DFT results

Zr2WIn (space group P4/mmm) / r2SCAN / convex hull distance ΔE_hull: 112 meV atom⁻¹ / atomisation energy per atom: 5.62 eV/atom / electronic DOS g(E_F): 0.53 per eV per atom / Sommerfeld constant without mass enhancement: 4.96 mJ/(mol K²) / density: 9.74 g/cm3 / DFT+SOC formation energy: -0.171 eV/atom
ScZrNi2Al4 (space group Amm2) / r2SCAN / convex hull distance ΔE_hull: 0.0 meV atom⁻¹ / atomisation energy per atom: 4.86 eV/atom / electronic DOS g(E_F): 0.24 per eV per atom / Sommerfeld constant without mass enhancement: 4.64 mJ/(mol K²) / density: 4.79 g/cm3